MnAu12Ag3 (space group P4/mmm), In substituting for Ag (site 1 of 2), 1 in 6 by SCAN+rVV10 → density of states within about 0.4 eV of the Fermi level 0.292 states/eV per atom, spin polarisation near the Fermi level -5.30 %, net spin moment of the cell 9.226 μB, largest spin moment on one atom 4.278 μB
Cu8GeS6 (space group Pmn2_1) by DFT-r2SCAN → strongest infrared line 417 cm-1, strongest infrared line's intensity 291 km/mol, total infrared intensity 2394 km/mol, highest polar longitudinal frequency 460 cm-1
C10H8Ag3ClN2O4S2 (space group C2/c) by r2SCAN+rVV10 → hole density of states mass 3.2 m_e, effective density of valence states at 300 K 1.5e+20 per cm³, distance to the next valence band 0.26 eV
Sr3Ga3Ge2NbO14 (space group P321) by DFT-r2SCAN → electron mass (in the ab plane) 1.9 m_e, electron mass (along c) 0.47 m_e
HgBeS2 (space group P-4m2) by PET-MAD-S 1.6+D3(BJ) (machine-learned potential) → lowest optical phonon at the zone centre (negative if imaginary) 63.60 cm⁻¹
amorphous Sn0.4Zn0.29Al0.18Ga0.13O1.555 by r2SCAN+rVV10 (remark: a learned potential made the glass) → Cahill-Pohl minimum thermal conductivity at 300 K 1.0 W/(m K), Cahill-Pohl minimum thermal conductivity at high temperature 1.2 W/(m K), longitudinal speed of sound 5.56 km/s, transverse speed of sound 2.86 km/s
Cu2ZrSeS2 (space group C2/m), electrons by r2SCAN with spin–orbit coupling (remark: The undoped crystal's own electrons and holes change the coefficient by 10 μV/K or more up to 10¹⁸ per cm³ at 600 K and up to 10¹⁹ at 900 K, and the second set's often at heavier doping and lower temperature too. Those values hang on the gap, and on giving electrons and holes the same relaxation time. r2SCAN usually makes a gap too narrow. HSE06 gives these bands a gap of 1.23 eV) → highest power factor over relaxation time (300 K) 6.9 ×10¹⁰ W/(m K² s), highest power factor over relaxation time (600 K) 16 ×10¹⁰ W/(m K² s), highest power factor over relaxation time (900 K) 21 ×10¹⁰ W/(m K² s)
K3PrHo2Te6 (space group C2/m) by r2SCAN+rVV10 → energy of formation -1.65 eV per atom
NbSbO5 (space group Cc) by DFT-PBEsol → computed band gap 2.40 eV
Pt2Mo (space group Cmcm) by DFT-r2SCAN → resistivity times mean free path along worst axis 13.0 ×10⁻¹⁶ Ω m²
A15 AuZr3 by r2SCAN, from the Fermi surface → mean plasma frequency 3.67 eV
Sb8Se9S3 (space group P-1) by r2SCAN+rVV10 → elastic constant (C44) 15.1 GPa, elastic constant (C55) 5.9 GPa, elastic constant (C66) 25.4 GPa, elastic constant (C14) -0.1 GPa, elastic constant (C15) -0.4 GPa, elastic constant (C16) -0.2 GPa
GaRhMg2 (space group P6_3/mmc), Al_Ga defect, sublattice concentration 1/8 by DFT (LDA) → density of states within about 0.4 eV of the Fermi level 0.517 states/eV per atom
amorphous Ge23Si5Te62Se10 by r2SCAN+rVV10 (remark: a learned potential made the glass) → density 5.122 g/cm³, Young's modulus 19.506 GPa, mean coordination 2.600, mean bond length 2.615 Å, formation energy 0.010 eV/atom
ScHfNi4Si2 (space group Amm2) by DFT-r2SCAN → volume 13.4 Å³ per atom
BiYO4 (space group C2/c) by r2SCAN with spin–orbit coupling (remark: The undoped crystal's own electrons and holes change the coefficient by 10 μV/K or more up to 10¹⁸ per cm³ at 900 K, and the second set's often at heavier doping and lower temperature too. Those values hang on the gap, and on giving electrons and holes the same relaxation time. r2SCAN usually makes a gap too narrow. HSE06 gives these bands a gap of 2.27 eV) → undoped Seebeck coefficient (900 K) -608 μV/K
BiLaSe3 (space group P2_1/m), evaluated at temperature T = 300 K by r2SCAN+rVV10 → frequency below which heat is carried (50%) 32 cm-1, frequency below which heat is carried (90%) 114 cm-1
CrKP2Se4S3 (space group C2) by r2SCAN+rVV10 → computed least direct gap 1.94 eV
Cu2Sr2SeSF2 (space group P4mm) by DFT-r2SCAN → static permittivity 12.4
Ga15SbS16 (space group P3m1) by HSE06+D3 → computed band gap with spin-orbit coupling 0.00 eV, density 4.07 g/cm³, energy above competing phases 103 meV/atom
InPd2Zr2Sb (space group I-42d), evaluated at temperature T = 600 K by DFT-r2SCAN → median free path (heat carriers) 35 nm, median speed (heat carriers) 2.5 km/s, median lifetime (heat carriers) 10 ps
Bi2Se3 (space group C2/m), Ni_Bi defect, 4i site at (0.02, 0, 0.29), under the growth conditions most favorable for the defect by r2SCAN+rVV10 with HSE06 band edges → formation energy with Fermi level at valence band top (charge +1) 1.06 eV, formation energy with Fermi level at valence band top (charge 0) 1.15 eV, formation energy with Fermi level at valence band top (charge -1) 1.56 eV, formation energy with Fermi level at valence band top (charge -2) 2.63 eV, formation energy with Fermi level at valence band top (charge -3) 3.76 eV
InV4Hf (space group F-43m) by DFT-r2SCAN → sizes of spin moments (with spin-orbit coupling, V) 0.99 μB
Fm-3m TiN(100) on I41/a HfGeO4(001) by r2SCAN+rVV10 (remark: this method failed a lab check: work of separation) → work of separation 1.23 J/m²